Simulation summary

At the DFT-r2SCAN level, AuCuPdMg3Y3 in P-6 shows an E_hull of 1 meV/atom, a cohesive energy (E_coh) of 3.76 eV atom⁻¹, a DOS(E_F) of 0.77 per eV per atom, a band value of the electronic specific heat coefficient of 16.29 mJ/(mol K²), a mass density of 5.96 g/cm3 and a spin-orbit-corrected formation energy per atom of -0.561 eV atom⁻¹.
According to DFT-r2SCAN, GaIn2Pt2 in Immm has an E_hull of 95 meV/atom, a cohesive energy (E_coh) of 4.35 eV atom⁻¹, a DOS(E_F) of 0.27 per eV per atom, a band value of the electronic specific heat coefficient of 3.20 mJ/(mol K²), a mass density of 12.27 g/cm3 and a spin-orbit-corrected formation energy per atom of -0.527 eV atom⁻¹.
At the DFT-r2SCAN level, In6AgLa in P4/mmm shows an E_hull of 43 meV/atom, a cohesive energy (E_coh) of 2.93 eV atom⁻¹, a DOS(E_F) of 0.28 per eV per atom, a band value of the electronic specific heat coefficient of 5.20 mJ/(mol K²) and a mass density of 7.37 g/cm3.
At the DFT-r2SCAN level, Ir2V4CN in P-3m1 shows an E_hull of 25 meV/atom, a cohesive energy (E_coh) of 6.45 eV atom⁻¹, a DOS(E_F) of 0.52 per eV per atom, a band value of the electronic specific heat coefficient of 9.76 mJ/(mol K²), a mass density of 11.29 g/cm3 and a spin-orbit-corrected formation energy per atom of -0.782 eV atom⁻¹.
According to DFT-r2SCAN, Ba2InGe2 in C2/m has an E_hull of 74 meV/atom, a cohesive energy (E_coh) of 3.45 eV atom⁻¹, a DOS(E_F) of 0.51 per eV per atom, a band value of the electronic specific heat coefficient of 6.00 mJ/(mol K²) and a mass density of 5.50 g/cm3.
At the DFT-r2SCAN level, Cu2Pt3Ba in P6/mmm shows an E_hull of 0.0 meV/atom, a cohesive energy (E_coh) of 5.04 eV atom⁻¹, a DOS(E_F) of 0.40 per eV per atom, a band value of the electronic specific heat coefficient of 5.64 mJ/(mol K²), a mass density of 13.04 g/cm3 and a spin-orbit-corrected formation energy per atom of -0.539 eV atom⁻¹.
According to DFT-r2SCAN, La2ScNi2 in P4/mbm has an E_hull of 128 meV/atom, a cohesive energy (E_coh) of 4.43 eV atom⁻¹, a DOS(E_F) of 1.02 per eV per atom, a band value of the electronic specific heat coefficient of 12.05 mJ/(mol K²) and a mass density of 6.47 g/cm3.
According to DFT-r2SCAN, Ca5Pd6Ge6 in Im-3m has an E_hull of 0.0 meV/atom, a cohesive energy (E_coh) of 4.25 eV atom⁻¹, a DOS(E_F) of 0.30 per eV per atom, a band value of the electronic specific heat coefficient of 12.1 mJ/(mol K²) and a mass density of 6.26 g/cm3.